DFT results

Compound  Symmetry  Method  Volume of the conventional unit cell [Å³]  Number of atoms in the cell
CaZn2P2  P-3m1  MACE-MPA-0+D3(BJ) (machine-learned potential)  92.89  5